First-principles data

We ran HSE06 hybrid DFT on CdGeIn₂N₄ (space group I4̄2m) and found that its electron Fermi-surface complexity factor calculated with the HSE06 hybrid functional is 0.9, its minimum eigenvalue of the electron effective mass tensor at the HSE06 level is 0.11 m_0, its effective mass m* of electrons along the axis of largest mass from the HSE06 hybrid functional is 0.13 m_0, its smallest HSE06 direct gap between the first and second conduction bands near the band edge is 2.85 eV, its assured N_v*K* for electrons (HSE06) is 0.9 and its assured DOS mass m_d* for electrons from HSE06 is 0.11 m_0.
We ran HSE06 hybrid DFT on tetragonal SrSnO3 (space group I4/mcm) and found that its electron Fermi-surface complexity factor calculated with the HSE06 hybrid functional is 1, its minimum eigenvalue of the electron effective mass tensor at the HSE06 level is 0.28 m_0, its effective mass m* of electrons along the axis of largest mass from the HSE06 hybrid functional is 0.31 m_0, its assured N_v*K* for electrons (HSE06) is 1, its assured DOS mass m_d* for electrons from HSE06 is 0.30 m_0 and its min[E_CB2(k) − E_CB1(k)] for k near the CBM (HSE06, up to 5 eV) is 3.61 eV.